Simulation summary

## Ag₄Te in I4/m
r2SCAN results
principal EFG component V_zz at the Ag site: 2.58 ×10²¹ V/m²
η_Q(Ag): 0.49
principal EFG component V_zz at the Te site: -21.4 ×10²¹ V/m²
η_Q(Te): 0.00

## Sr₂PbGe₂ in Cmmm
r2SCAN results
B_0: 41 GPa

## Rb₂Co₃F₈ in C2/m
r2SCAN+U results
energy above hull (E_hull): 59 meV/atom
density: 3.88 g/cm^3

## SrAuTeO₆ in C2
r2SCAN results
energy above hull (E_hull): 78 meV/atom
atomisation energy per atom: 4.00 eV/atom
density: 6.38 g/cm^3
ΔE_f with SOC: -1.281 eV/atom

## CaTi₂SnO₆ in Amm2, at T = 300 K
r2SCAN results
median free path of the heat carriers: 22 nm
median v_g of heat-carrying phonons: 2.9 km/s
median relaxation time τ of the heat carriers: 7.8 ps

## Hg₅Cd₁₂GeSe₆S₁₂ in P1
DD-r2SCANH with spin-orbit coupling results
offset of the lowest direct gap above the band gap computed with DD-r²SCANH: 0.15 eV

## Li₂NiSi₂ in P3̄m1
PBEsol results
shear modulus: 39 GPa
Young's modulus E: 98 GPa

## TiBr2 in P-3m1
r2SCAN+U+rVV10 and HSE06 results
highest LO frequency of the IR-active modes: 257 1/cm

## sodium vanadium jarosite (NaV₃(SO₄)₂(OH)₆)
r2SCAN+U results
average on-site plus induced spin moment μ_s per V: 2 Bohr magnetons

## ScAl3N4 in Cm, O on N's site, site 2a at 0.56 0 0.25
HSE06 results
remark: further charges may be stable
(0/+) defect level above the top of the valence band: 4.26 eV
(0/+) defect level below the bottom of the conduction band: 0.77 eV
(-/0) defect level above the top of the valence band: 4.74 eV
(-/0) defect level below the bottom of the conduction band: 0.29 eV

## Sn₂HfGeN₄ in Cm
HSE06 results
formation energy: -0.29 eV/atom

## Al₂TiS₄ in Cmcm
r2SCAN+rVV10 results
density: 3.04 g/cm^3
energy relative to the most stable decomposition products: 45 meV/atom
atomisation energy per atom: 4.87 eV/atom
N(E_F): 0.18 per eV per atom

## Sc₂Pt₉Sb in P4/mmm, (113) surface plane
r2SCAN+rVV10 results
WF: 5.02 eV

## Ba₄UN₄ in C2/m
r2SCAN+rVV10 results
total spin moment (SOC included): 0.29 μB per formula unit

## TaAlW₂ in Fm3̄m
LAK results
electronic DOS in a window of about ±0.2 eV centered on the Fermi energy: 1.003 states/eV per atom
average Fermi velocity: 3.818 10⁵ m/s

## Hf2Zr2C3S in Cmm2, 2 + 2 superlattice
mBEEF results
electronic DOS in a window of about ±0.4 eV centered on the Fermi energy: 0.237 states/eV per atom